DFT results

[TM] Sn2ZnAg6 (space group Immm, #71) (remark: doubtful: it includes the strain energy of another functional's geometry): formation enthalpy = 0.0 eV per atom
[r²SCAN] Ru3Sr2BaO9 (space group R3m, #160): formation enthalpy = -2.0 eV per atom
[vdW-DF2] antifluorite K2Se (space group Fm-3m, #225): formation enthalpy = -1.3 eV per atom [experiment: formation enthalpy -395 kJ/mol (298 K)]
[BEEF-vdW] InSc2YN (space group P4/mmm, #123): formation enthalpy = -1.0 eV per atom
[r²SCAN] MgZrIrGa (space group F-43m): formation enthalpy = -0.6 eV per atom
[PBE+D3] Cr2GeC MAX phase (space group P63/mmc): formation enthalpy = -0.1 eV per atom
[OFR2] Ta4AlC3 (space group P63/mmc): formation enthalpy = -0.6 eV per atom
[r²SCAN] MgCuLiSiSe2S2 (space group P-421m, #113): formation enthalpy = -1.0 eV per atom
[r²SCAN] ScHSe (space group P-6m2, #187): formation enthalpy = -1.4 eV per atom
[PBEsol] Rh2PtTi4 (space group R-3m): formation enthalpy = -0.6 eV per atom
[PBEsol] Ho2Ba3P4S16 (space group Pbcn, #60): formation enthalpy = -1.2 eV per atom
[r2SCAN+rVV10] IrAg3Br2Cl6 (space group C2/m, #12): formation enthalpy = -0.6 eV per atom